First-principles data

- AsMgPSi [No. 9], electrons as charge carriers: r²SCAN with spin–orbit coupling largest ratio of power factor to scattering time at 300 K with a thermopower of at least 100 μV/K in magnitude 2.4 ×10¹⁰ W/(m K² s), largest ratio of power factor to scattering time at 600 K with a thermopower of at least 100 μV/K in magnitude 11 ×10¹⁰ W/(m K² s), largest ratio of power factor to scattering time at 900 K with a thermopower of at least 100 μV/K in magnitude 40 ×10¹⁰ W/(m K² s)
- a-Hf2Si2N2O5, germanium incorporated on the silicon site (Ge_{Si}), avg. over sites: DFT-HSE06 (remark: this method failed its lab check in oxides; a learned potential made the glass; the carrier often lies away from the defect) (+/0) donor level above the valence band 0.58 eV, (+/0) donor level below the conduction band 3.80 eV
- Hf4MnGa3 [Pmm2]: DFT-r2SCAN density of states at the Fermi level with spin-orbit coupling 0.60 per eV per atom
- NpHBr2 [P63/mmc]: r²SCAN+rVV10 cohesive energy 4.06 eV/atom, mass density 6.96 g/cc, ΔE_f with SOC -1.452 eV/atom